Formula; Symmetry; System; Theory; DOS within ~0.4 eV of EF [states/eV per atom]
PdPtSc2; No. 225; neutral palladium antisite on the scandium site, cell size N_atoms = 32; r2SCAN+SOC; 0.555